formula, space group, system, method, remark, result
CdZn₃Se₄, "Amm2, no. 38", Se_Cd center, hybrid DFT (HSE06), further charges may be stable, (2+/+) CTL above the VBM 0.21 eV; (2+/+) CTL below the CBM 1.82 eV; (+/0) CTL above the VBM 0.48 eV; (+/0) CTL below the CBM 1.55 eV; (0/2-) CTL above the VBM 1.81 eV; (0/2-) CTL below the CBM 0.22 eV
ReB₃, "R3̄m, no. 166", (0001) in-plane biaxial strain of +1.5%, DFT (LDA), -, electronic density of states near the Fermi level (within about 0.2 eV) 0.354 states/eV per atom
I4/mmm Ca4As2O(001) on F-43m Li2AgSb(110), -, -, r²SCAN+rVV10 with HSE06 band edges, -, barrier height for holes going from Ca₄As₂O to Li₂AgSb -1.56 eV; barrier height for electrons going from Li₂AgSb to Ca₄As₂O -0.37 eV
CoPt₂Cu, "R3̄m, no. 166", -, DFT (r2SCAN), -, V/N 14 Å³ per atom
ZrSi₂CGe₂, "Imm2, no. 44", -, PET-OMat-S (machine-learned potential), -, lowest q = 0 optical phonon frequency ν_opt (minus sign if imaginary) 63.96 cm⁻¹
AgZn2AlO4, I-42m, -, DFT (r2SCAN), -, lowest q = 0 optical phonon frequency ν_opt (minus sign if imaginary) 73.33 cm⁻¹
monoclinic TaAs₂(100)/perovskite LaLuO₃(111) interface, -, -, r²SCAN+rVV10, -, smallest cross-interface atomic separation 1.92 angstrom; dipole potential step across the interface 2.89 eV
LiSnSe₂, "Cm, no. 8", -, r²SCAN+rVV10, -, net magnetic moment μ 0.0 μ_B/atom
C₂₆H₂₀N₂O₄Se₄, "C2/c, no. 15", -, r²SCAN+D3(BJ), -, electron effective mass m* 2.34 m_e
Gd₃Y₁₃O₂₄, "C2, no. 5", -, r²SCAN and HSE06, -, "square of the largest thickness-shear coupling factor k 0.0 %; largest thin-film piezoelectric coefficient e_31,f 0.01 C/m²; highest figure of merit for piezoelectric energy harvesting 0 GPa"
MgCuAgZn, F-43m, -, DFT (r2SCAN), -, mean Mg Bader volume 5.6 Å³; mean Cu Bader volume 17.8 Å³; mean Ag Bader volume 21.9 Å³; mean Zn Bader volume 15.2 Å³
V₅Ga, "Cmmm, no. 65", -, DFT-PBEsol, -, V/N 13 Å³ per atom
In₂PBi, "I4̄2d, no. 122", -, DFT (r2SCAN), -, formation energy -0.2 eV per atom
Ba₂AuNiSb₂, "P6̄m2, no. 187", -, DFT-PBEsol, -, incompressibility 55 GPa
Mg₂Y₂AgAu₃, "I4mm, no. 107", -, TM, -, electronic density of states near the Fermi level (within about 0.2 eV) 0.528 states/eV per atom
YTaGe (100) surface, "P4/nmm, no. 129", 8.0 Å thick film, DFT (LDA), doubtful: it includes the strain energy of another functional's geometry, surface energy σ 2.0 J/m2